r2SCAN run on scheelite-type RbOsO4 finished: energy above the ground-state hull = 0.0 meV/atom, cohesive energy of the solid = 4.77 eV/atom, density ρ = 4.97 g cm⁻³, ΔEf with SOC = -1.396 eV/atom
r2SCAN run on monoclinic CaTa2O3(PO4)2 (C2/c) finished: energy above the ground-state hull = 0.0 meV/atom, cohesive energy of the solid = 6.46 eV/atom, density ρ = 5.05 g cm⁻³, ΔEf with SOC = -2.953 eV/atom
r²SCAN+rVV10 run on monoclinic TlAuI2Cl2 (C2/c) finished: energy above the ground-state hull = 21 meV/atom, cohesive energy of the solid = 2.49 eV/atom, density ρ = 6.22 g cm⁻³, ΔEf with SOC = -0.516 eV/atom
r²SCAN+U+rVV10 run on FeIn2Cl8 (C2/m) finished: energy above the ground-state hull = 109 meV/atom, density ρ = 2.96 g cm⁻³
r2SCAN run on monoclinic silver plutonium oxide Ag2PuO4 (P2/m) finished: energy above the ground-state hull = 63 meV/atom, cohesive energy of the solid = 4.47 eV/atom, density ρ = 6.75 g cm⁻³, ΔEf with SOC = -1.603 eV/atom
r²SCAN+U run on tetragonal FeTiSbO6 (P42nm) finished: energy above the ground-state hull = 6 meV/atom, density ρ = 5.44 g cm⁻³, ΔEf with SOC = -2.219 eV/atom
r²SCAN+rVV10 run on monoclinic SiH3F (P21/c) finished: energy above the ground-state hull = 32 meV/atom, cohesive energy of the solid = 3.36 eV/atom, density ρ = 1.34 g cm⁻³
r²SCAN+rVV10 run on monoclinic C21H15FO2S (P21) finished: energy above the ground-state hull = 224 meV/atom, cohesive energy of the solid = 5.27 eV/atom, density ρ = 1.51 g cm⁻³
r²SCAN+U run on rhombohedral Pu(SO4)2 (R3) finished: energy above the ground-state hull = 0.0 meV/atom, density ρ = 4.01 g cm⁻³
r²SCAN+rVV10 run on RbLi2CuSe2 (I4/mmm) finished: energy above the ground-state hull = 62 meV/atom, cohesive energy of the solid = 3.32 eV/atom, density ρ = 3.67 g cm⁻³
r²SCAN+rVV10 run on triclinic C12H14O3 (P-1) finished: energy above the ground-state hull = 288 meV/atom, cohesive energy of the solid = 4.74 eV/atom, density ρ = 1.36 g cm⁻³
r²SCAN+U+rVV10 run on monoclinic manganese tin fluoride MnSnF4 (C2) finished: energy above the ground-state hull = 37 meV/atom, density ρ = 4.60 g cm⁻³, ΔEf with SOC = -2.643 eV/atom
r2SCAN run on trigonal Ba2Zn2O2TeSe (P3m1) finished: energy above the ground-state hull = 43 meV/atom, cohesive energy of the solid = 4.09 eV/atom, density ρ = 5.47 g cm⁻³, ΔEf with SOC = -1.900 eV/atom
r²SCAN+U run on monoclinic francium manganese oxide FrMn4O8 (C2/m) finished: energy above the ground-state hull = 6 meV/atom, density ρ = 4.41 g cm⁻³, ΔEf with SOC = -1.921 eV/atom
r²SCAN+rVV10 run on monoclinic rubidium thallium cadmium selenide RbTlCdSe2 (C2/m) finished: energy above the ground-state hull = 29 meV/atom, cohesive energy of the solid = 2.83 eV/atom, density ρ = 5.73 g cm⁻³, ΔEf with SOC = -0.831 eV/atom
r²SCAN+rVV10 run on rhombohedral rubidium silver iridium chloride RbAg2IrCl6 (R-3) finished: energy above the ground-state hull = 37 meV/atom, cohesive energy of the solid = 3.28 eV/atom, density ρ = 4.24 g cm⁻³, ΔEf with SOC = -1.020 eV/atom
r2SCAN run on K3Sr2PaO6 (C2/m) finished: energy above the ground-state hull = 0.0 meV/atom, cohesive energy of the solid = 5.29 eV/atom, density ρ = 4.81 g cm⁻³, ΔEf with SOC = -2.839 eV/atom
r²SCAN+rVV10 run on orthorhombic strontium magnesium bromide Sr3MgBr8 (C222) finished: energy above the ground-state hull = 84 meV/atom, cohesive energy of the solid = 3.79 eV/atom, density ρ = 3.46 g cm⁻³
r²SCAN+U+rVV10 run on CsBaCo2Br8 (P-1) finished: energy above the ground-state hull = 112 meV/atom, density ρ = 4.02 g cm⁻³
r²SCAN+rVV10 run on C4H6Cl2CuN2O2 (Pc) finished: energy above the ground-state hull = 159 meV/atom, cohesive energy of the solid = 4.43 eV/atom, density ρ = 2.30 g cm⁻³
r²SCAN+U run on orthorhombic praseodymium iron oxide PrFeO3 (Pnma) (remark: 4f levels left out) finished: energy above the ground-state hull = 0.0 meV/atom, density ρ = 6.73 g cm⁻³, total magnetization excluding 4f moments = 0.00 μB per formula unit [measured: density 6.789 g/cm³ (perovskite, from unit-cell volume)]
r²SCAN+rVV10 run on monoclinic potassium lead thorium sulfide K2PbThS4 (P2/m) finished: energy above the ground-state hull = 4 meV/atom, cohesive energy of the solid = 4.60 eV/atom, density ρ = 4.77 g cm⁻³, ΔEf with SOC = -1.620 eV/atom
r²SCAN+rVV10 run on C15H10F2N2O5 (Pc) finished: energy above the ground-state hull = 368 meV/atom, cohesive energy of the solid = 5.16 eV/atom, density ρ = 1.74 g cm⁻³
r²SCAN+rVV10 run on monoclinic francium rhodium oxide Fr4RhO4 (C2/m) finished: energy above the ground-state hull = 0.0 meV/atom, density ρ = 7.70 g cm⁻³, ΔEf with SOC = -1.272 eV/atom
r2SCAN run on orthorhombic AcAg2BSe4 (I222) finished: energy above the ground-state hull = 21 meV/atom, cohesive energy of the solid = 4.05 eV/atom, density ρ = 6.93 g cm⁻³, ΔEf with SOC = -0.854 eV/atom
r2SCAN run on LiAlSe2 (Pna21) finished: energy above the ground-state hull = 0.0 meV/atom, cohesive energy of the solid = 3.82 eV/atom, density ρ = 3.42 g cm⁻³
r²SCAN+rVV10 run on monoclinic indium sulfide InS (C2/m) finished: energy above the ground-state hull = 11 meV/atom, cohesive energy of the solid = 3.56 eV/atom, density ρ = 5.20 g cm⁻³ [measured: InS (orthorhombic, Pnnm): density 5.2 g/cm³ (298 K)]
r2SCAN run on rhombohedral K3B6O10Cl (R3m) finished: energy above the ground-state hull = 0.0 meV/atom, cohesive energy of the solid = 6.03 eV/atom, density ρ = 2.42 g cm⁻³ [measured: density 2.428 g/cm³ (calculated from X-ray cell, X-ray diffraction)]
r²SCAN+U run on monoclinic rubidium thallium iron fluoride Rb2TlFeF6 (P21/c) finished: energy above the ground-state hull = 13 meV/atom, density ρ = 4.90 g cm⁻³, ΔEf with SOC = -2.680 eV/atom
r²SCAN+U+rVV10 run on CrHCl4 (C2/c) finished: energy above the ground-state hull = 60 meV/atom, density ρ = 2.33 g cm⁻³
r²SCAN+rVV10 run on triclinic C18H14N2O4 (P-1) finished: energy above the ground-state hull = 194 meV/atom, cohesive energy of the solid = 5.29 eV/atom, density ρ = 1.55 g cm⁻³
r2SCAN run on CsTlPuO4 (Imma) finished: energy above the ground-state hull = 70 meV/atom, cohesive energy of the solid = 4.62 eV/atom, density ρ = 7.12 g cm⁻³, ΔEf with SOC = -2.174 eV/atom